DFT results

Q: What does r2SCAN+rVV10 give for BiBaSe3 (C2/m) (remark: elastically unstable)?
A: The elastic tensor component C44 is 13.1 GPa, the elastic tensor component C55 is 9.9 GPa, the elastic tensor component C66 is 1.1 GPa, the elastic tensor component C15 is -3.8 GPa, the elastic tensor component C25 is 1.8 GPa and the elastic tensor component C35 is 5.0 GPa.

Task: estimate the r2SCAN result for Al2MnW (P4mm).
Answer: elastic tensor component C11 343 GPa, elastic tensor component C12 121 GPa, elastic tensor component C13 144 GPa, elastic tensor component C33 252 GPa, elastic tensor component C44 192 GPa and elastic tensor component C66 150 GPa

Task: estimate the r2SCAN+rVV10 result for Ge2P2S6 (Pc).
Answer: elastic tensor component C46 -1.5 GPa

Task: estimate the r2SCAN result for In2Au2PdNiZr2 (P-4m2).
Answer: elastic tensor component C11 205 GPa, elastic tensor component C12 93.6 GPa, elastic tensor component C13 139 GPa, elastic tensor component C33 156 GPa, elastic tensor component C44 49.8 GPa and elastic tensor component C66 10.9 GPa

Task: estimate the r2SCAN result for Ag4SbS5 (I4/m).
Answer: elastic tensor component C11 93.1 GPa, elastic tensor component C12 51.2 GPa, elastic tensor component C13 58.5 GPa, elastic tensor component C33 149 GPa, elastic tensor component C44 22.3 GPa and elastic tensor component C66 23.5 GPa

Q: What does r2SCAN+U give for PbMnO4B (Pnma)?
A: The elastic tensor component C11 is 58.4 GPa, the elastic tensor component C12 is 36.3 GPa, the elastic tensor component C13 is 72.2 GPa, the elastic tensor component C22 is 167 GPa, the elastic tensor component C23 is 75.2 GPa and the elastic tensor component C33 is 137 GPa.

Task: estimate the r2SCAN result for ZnAg2La3 (P4/mmm).
Answer: elastic tensor component C11 74.0 GPa, elastic tensor component C12 44.3 GPa, elastic tensor component C13 42.7 GPa, elastic tensor component C33 69.9 GPa, elastic tensor component C44 25.5 GPa and elastic tensor component C66 29.3 GPa

Task: estimate the r2SCAN result for GaZrGe (Cmcm).
Answer: elastic tensor component C44 68.0 GPa, elastic tensor component C55 125 GPa and elastic tensor component C66 82.4 GPa

Q: What does r2SCAN+rVV10 give for AuSbSe (Cm)?
A: The elastic tensor component C44 is 48.9 GPa, the elastic tensor component C55 is 25.2 GPa, the elastic tensor component C66 is 16.7 GPa, the elastic tensor component C15 is 10.2 GPa, the elastic tensor component C25 is -18.1 GPa and the elastic tensor component C35 is -5.9 GPa.

Task: estimate the r2SCAN result for LaZrSn (I4/mmm).
Answer: elastic tensor component C11 97.3 GPa, elastic tensor component C12 54.7 GPa, elastic tensor component C13 42.8 GPa, elastic tensor component C33 121 GPa, elastic tensor component C44 37.6 GPa and elastic tensor component C66 66.7 GPa

Task: estimate the r2SCAN+U result for Ti4LaCa3O12 (Pm).
Answer: elastic tensor component C44 99.1 GPa, elastic tensor component C55 97.8 GPa, elastic tensor component C66 103 GPa, elastic tensor component C15 0.7 GPa, elastic tensor component C25 5.2 GPa and elastic tensor component C35 -1.3 GPa

Q: What does r2SCAN+U give for Mn5Ba6O16 (Cmce)?
A: The elastic tensor component C44 is 69.1 GPa, the elastic tensor component C55 is 45.6 GPa and the elastic tensor component C66 is 41.9 GPa.

Task: estimate the r2SCAN result for Rh3Hf2Sc (P4/mmm).
Answer: elastic tensor component C11 167 GPa, elastic tensor component C12 169 GPa, elastic tensor component C13 154 GPa, elastic tensor component C33 190 GPa, elastic tensor component C44 58.6 GPa and elastic tensor component C66 56.6 GPa

Task: estimate the r2SCAN+U result for Na3Fe2P3O12 (C2/c).
Answer: elastic tensor component C46 -1.5 GPa

Task: estimate the r2SCAN result for MnTbGe (Pnma).
Answer: elastic tensor component C11 174 GPa, elastic tensor component C12 45.1 GPa, elastic tensor component C13 41.5 GPa, elastic tensor component C22 162 GPa, elastic tensor component C23 58.1 GPa and elastic tensor component C33 122 GPa

Q: What does r2SCAN+rVV10 give for C12H18Cd3N12O2S4 (P-1)?
A: The elastic tensor component C44 is 7.4 GPa, the elastic tensor component C55 is 8.5 GPa, the elastic tensor component C66 is 15.7 GPa, the elastic tensor component C14 is 2.3 GPa, the elastic tensor component C15 is 4.5 GPa and the elastic tensor component C16 is 1.0 GPa.